compound & theory & cell volume V [Å³] & number of formula units Z \\
\hline
CsCl-type MnV & r2SCAN meta-GGA & 26.34 & 1 \\